First-principles data

CrB2 in R-3m / r²SCAN / unit cell volume (hexagonal axes, Z = 6) 139.3 Å³ / volume per atom 7.740 Å³
WRuO5 in I4mm / PET-OMat-S (machine-learned potential) / unit cell volume (Z = 2) 245.0 Å³
Ba2SnBi2 in C2/m / r²SCAN / conventional cell volume 801.4 Å³ / number of formula units Z 4
Cd4PbAg7Ge4S16 in P1 / r2SCANh / unit-cell volume 753.6 Å³ / number of atoms in the cell 32
Sn4Ti2Pa2O13 in P1 / r²SCAN / cell volume V (21 atoms) 327.2 Å³
Sn2CdMg2Te5 in R3m / r²SCAN / volume of the conventional unit cell (hexagonal axes) 1143 Å³ / number of atoms in the cell 30 / volume per atom 38.11 Å³
Ru2P2S in Cmc2_1 / r2SCAN+rVV10 / cell volume V 297.2 Å³ / number of atoms in the cell 20 / volume per atom 14.86 Å³
AgCd2GaS4 in Pmn21 / r2SCANh / unit cell volume (16 atoms) 374.7 Å³
Zn2MgS3 in Cmc2_1 / MACE-MPA-0 (machine-learned potential) / unit cell volume 508.7 Å³ / number of formula units Z 4
ordered Sc0.25In0.25Ga0.5N in P3m1 / WC / cell volume (8 atoms) 106.4 Å³
RbPN2 in I-42d / r2SCAN+rVV10 / cell volume 207.8 Å³ / number of atoms in the cell 16
WZnCa2O6 in I4/m / PET-MAD-S 1.6 (machine-learned potential) / unit cell volume (20 atoms) 233.6 Å³
BiP3Se2Te4 in Imm2 / MACE-MPA-0 (machine-learned potential) / cell volume V 526.4 Å³ / number of atoms in the cell 20
calcite-type NiCO3 / optB86b-vdW / unit cell volume (hexagonal axes, Z = 6) 268.5 Å³
SnIn2TeO8 in Cmmm / r²SCAN / cell volume 297.3 Å³ / number of formula units Z 2
NiPtCo in P3m1 / EAM (force field) / unit cell volume 36.64 Å³ / number of atoms in the cell 3
TiBrClF in P4_2mc / r2SCAN+rVV10 / unit cell volume (8 atoms) 173.8 Å³
Li2As3 in C2/m / PBE+D3(BJ) / unit cell volume (20 atoms) 427.0 Å³ / volume per atom 21.35 Å³
Ca2PrRh in Cmcm / r²SCAN / cell volume 494.1 Å³ / number of atoms in the cell 16
YTl2O in P4/nmm / r²SCAN / volume of the conventional unit cell (Z = 2) 177.3 Å³
Li2TiSiO5 in P4/nmm / MACE-MPA-0 (machine-learned potential) / cell volume V 188.9 Å³ / number of formula units Z 2
Co3MoSi5 in I-4m2 / GFN1-xTB (tight binding) / volume of the unit cell (Z = 2) 259.3 Å³ / volume per atom 14.40 Å³
Fe2Pt5Mn in I4/mmm / PET-OMat-S (machine-learned potential) (remark: not the ground state) / conventional cell volume 234.3 Å³ / number of atoms in the cell 16
PbMgSc4S8 in F-43m / HSE06 / volume of the conventional unit cell 1300 Å³ / number of atoms in the cell 56